1. KTlPb (space group Imma): r2SCAN+rVV10 magnetic moment 0.00 μB per formula unit
2. AgCrO<sub>4</sub> (space group Pnma, No. 62): r2SCAN+U magnetic moment 0.00 μB per formula unit
3. As2IrCoO6 (space group P4mm): LDA (remark: another spin order may be lower) magnetic moment 1.80 μB per formula unit
4. LaNi<sub>4</sub>Cu (space group P-6m2, No. 187): optB88-vdW magnetic moment 0.57 μB per formula unit